Simulation summary

We ran DFT-r2SCAN on Ir2MgSc (space group P4/mmm) and found that its ⟨V_Bader⟩(Sc) is 9.2 Å^3, its ⟨V_Bader⟩(Mg) is 4.9 Å^3 and its ⟨V_Bader⟩(Ir) is 24.2 Å^3.